First-principles data

tetragonal AsInSn (I4mm); SCAN+rVV10; volume of the unit cell (6 atoms) 144.3 Å³
Ru3Ga (Pm-3m); DFT-r2SCAN; volume of the unit cell 55.13 Å³; number of formula units Z 1
W2V2SSe7 (P3m1); rev-vdW-DF2; volume of the unit cell 239.3 Å³; number of formula units Z 1
La2IrRu2Ni (C2/m); DFT-PBEsol; volume of the unit cell (12 atoms) 212.6 Å³; volume per atom 17.72 Å³
β-O7Si2Y2; PET-OMAD-S (machine-learned potential); volume of the unit cell (Z = 2) 285.0 Å³; volume per atom 12.95 Å³
tetragonal Ni9SrZn4 (I4/mcm); DFT-r2SCAN; volume of the unit cell 735.3 Å³; number of atoms in the cell 56
trigonal S3Sn2TaTe3 (P3m1); r²SCAN+rVV10; volume of the unit cell 234.6 Å³; number of formula units Z 1; volume per atom 26.07 Å³
tetragonal HfO8Ti2Zr (P422); PET-OMat-S (machine-learned potential); volume of the unit cell 128.1 Å³; number of formula units Z 1
orthorhombic AsSbTe3 (Pnma); rVV10; volume of the unit cell (Z = 4) 660.5 Å³
YbGa2 (P63/mmc); DFT-PBE; volume of the unit cell (Z = 2) 124.3 Å³
beta-berlinite (AlO4P); DFT-r2SCAN; volume of the unit cell (18 atoms) 256.1 Å³; volume per atom 14.23 Å³
Pd2GeSi (Pmc21); PET-OMAD-S (machine-learned potential); volume of the unit cell 121.4 Å³; number of atoms in the cell 8; volume per atom 15.17 Å³
rhombohedral CdTe2Zn (R3m); DFT (LDA); volume of the unit cell (hexagonal axes) 368.4 Å³; number of formula units Z 3
Mg2Cd2Se3Te (R3m); MACE-MPA-0+D3(BJ) (machine-learned potential); volume of the unit cell (hexagonal axes) 696.7 Å³; number of atoms in the cell 24
trigonal CdI6RhTl (P312); DFT-PBEsol; volume of the unit cell 335.7 Å³; number of atoms in the cell 9; volume per atom 37.30 Å³
monoclinic GeO4Zr (P2_1/m); DFT-PBE; volume of the unit cell (Z = 2) 143.8 Å³
rhombohedral AlGaIn2Se6 (R3); DFT-r2SCAN; volume of the unit cell (hexagonal axes) 700.6 Å³; number of formula units Z 3
trigonal CaO6Ta2 (P-31m); DFT-HSE06; volume of the unit cell (Z = 1) 120.5 Å³
Ag5Pt (Pmmm); PET-OMat-S (machine-learned potential); volume of the unit cell (6 atoms) 103.7 Å³
orthorhombic As2GaIn (Fdd2); DFT-PBEsol; volume of the unit cell 810.2 Å³; number of formula units Z 8
tetragonal AgInO4Zn2 (I-42m); TM; volume of the unit cell 222.5 Å³; number of atoms in the cell 16
tetragonal Al5IrTi (P4/mmm); SCAN; volume of the unit cell 111.8 Å³; number of formula units Z 1
triclinic Ir8La16Ni7O48Zn (P-1); r²SCAN+U; volume of the unit cell 996.8 Å³; number of formula units Z 1; volume per atom 12.46 Å³
CdSi (Cmcm); DFT-r2SCAN; volume of the unit cell 179.4 Å³; number of atoms in the cell 8
trigonal Se2W (P3m1); DFT-PBE; volume of the unit cell 298.2 Å³; number of formula units Z 4
HfTa2Te6 (C2/m); rev-vdW-DF2; volume of the unit cell (Z = 2) 495.3 Å³; volume per atom 27.52 Å³
cubic AgAu3Bi4Sr4 (P-43m); AM05; volume of the unit cell 358.6 Å³; number of atoms in the cell 12
hexagonal InSn (P6_3/mmc); DFT-PBE; volume of the unit cell 120.0 Å³; number of atoms in the cell 4; volume per atom 29.99 Å³
hexagonal CCsFO3Sr (P-6m2); DFT-PBEsol; volume of the unit cell 121.1 Å³; number of formula units Z 1
rhombohedral AlO6Sc3 (R-3); DFT-r2SCAN; volume of the unit cell (hexagonal axes, Z = 6) 658.8 Å³
trigonal In4MgS7 (P-3m1); r²SCAN+rVV10; volume of the unit cell 260.2 Å³; number of atoms in the cell 12
Ca3PBi (P-6m2); PBE+D3(BJ); volume of the unit cell 176.3 Å³; number of formula units Z 1